Computed values

[VASP (HSE06 single points, Freysoldt)] threefold oxygen vacancy next to the dopant in Sr-doped HfO2 at Δμ(O) = −4.5 eV (remark: Fermi level 2 eV below the conduction edge): formation energy = 2.74 eV